DFT results

ordered In$_{0.25}$Ga$_{0.75}$ (I4/mmm, no. 139)
functional: r²SCAN
cell parameter a: 4.080 Å
unit-cell parameter c: 9.656 Å
mass density: 6.695 g cm⁻³
average nearest-neighbor distance ⟨d$_{NN}$⟩: 2.885 Å
min. internuclear distance: 2.885 Å

La2ZnRuO6 (P21/m)
functional: r²SCAN
magnetic moment: 0.00 Bohr magnetons per atom

Mo$_{4}$ZnGeC$_{2}$ (P$\bar{6}$m2, no. 187)
functional: r²SCAN
occupation n_4p per Ge atom: 2.7
normalized first moment of the occupied Ge 4p projected density of states about E$_{F}$: -4.02 eV
occupation n_2p per C atom: 3.1
normalized first moment of the occupied C 2p projected density of states about E$_{F}$: -5.72 eV

GeTe(100) (Fm$\bar{3}$m)/SrCaSi(100) (Pnma)
functional: r2SCAN+rVV10 with HSE06 band edges
barrier height for holes going from GeTe to SrCaSi: 0.0998 eV
barrier height for electrons going from SrCaSi to GeTe: -0.460 eV

Tl4O3 (P21/m)
functional: r2SCAN+SOC
remark: The undoped crystal's own electrons and holes change the coefficient by 10 μV/K or more up to 10¹⁸ per cm³ at 900 K, and the second set's often at heavier doping and lower temperature too. Those values hang on the gap, and on giving electrons and holes the same relaxation time. r2SCAN usually makes a gap too narrow. HSE06 gives these bands a gap of 1.19 eV
undoped electrical conductivity over relaxation time along the best-conducting direction at 600 K: 0.0015 ×10¹⁸ per Ω m s
undoped electrical conductivity over relaxation time along the best-conducting direction at 900 K: 0.050 ×10¹⁸ per Ω m s
electrical conductivity divided by relaxation time (undoped, second-best conducting axis, 600 K): 0.0011 ×10¹⁸ per Ω m s
electrical conductivity divided by relaxation time (undoped, second-best conducting axis, 900 K): 0.038 ×10¹⁸ per Ω m s
relaxation-time-normalized conductivity at 600 K (undoped, third-highest principal value): 0.0010 ×10¹⁸ per Ω m s
relaxation-time-normalized conductivity at 900 K (undoped, third-highest principal value): 0.036 ×10¹⁸ per Ω m s

iron cobalt carbide FeCoC (P2$_{1}$2$_{1}$2, no. 18), superlattice with a 2 + 2 repeat
functional: HSE
remark: doubtful: the cell isn't fully relaxed
magnetic moment: 1.02 Bohr magnetons per atom

cobalt iron chromium oxide CoFeCrO$_{4}$ (P4$_{1}$22, no. 91)
functional: r2SCAN+U
effective mass of electrons: 7.50 m_e

Mg$_{2}$Cd$_{3}$S$_{3}$Se$_{2}$ (R3m, no. 160), (0001) biaxial strain, ε = -1.5%
functional: optB88-vdW
mean atomic volume: 25.6 Å³ per atom

intermetallic Pt$_{4}$Ag, slab model of the (101) surface, slab thickness ca. 10 Å, Miller indices {531} in the underlying cubic lattice, Rh substitution at the outermost Pt positions
functional: HSE
calculated band gap E$_{g}$: 0.00 eV

Ag$_{2}$ZnSnTeSe$_{3}$ (Cm, no. 8)
functional: HSE
calculated smallest direct band-gap energy E$_{g}$,dir: 0.48 eV
calculated band gap including spin-orbit coupling: 0.41 eV

Er$_{2}$SiO$_{4}$Se (Pbcm, no. 57)
functional: r²SCAN
electric field gradient V$_{zz}$ at Si: 2.36 ×10²¹ V/m²
(V$_{xx}$ − V$_{yy}$)/V$_{zz}$ at the Si site: 0.14
electric field gradient V$_{zz}$ at Se: 4.83 ×10²¹ V/m²
(V$_{xx}$ − V$_{yy}$)/V$_{zz}$ at the Se site: 0.95

C15H12S4 (P21212)
functional: r2SCAN+rVV10
DOS effective mass m$_{d}$* of the conduction band: 4.6 m_e
effective density of states in the conduction band at 300 K: 2.5e+20 per cm³
energy separation between the two lowest conduction bands: 0.00 eV
hole eff. mass: 9.8 m_e
valence-band density-of-states effective mass: 7.6 m_e
hole effective density of states (Nv) at 300 K: 5.2e+20 per cm³